Calculated properties

compound	space group	theory	result
orthorhombic SrGaO(BO3)	No. 56	DFT-r2SCAN	CBM effective mass 0.52 m0
monoclinic Pd8Cu2Te	No. 12	DFT-r2SCAN	unscreened intraband plasma energy 3.69 eV; unscreened plasma energy (minimum over polarisation directions) 3.28 eV; negative of the ratio of the real to the imaginary part of the permittivity at 633 nm 0.42; absorptance averaged over the solar spectrum in the opaque limit 34 %; light transmittance τv of a 10 nm layer 23 %; hyperbolic bandwidth 0.00 eV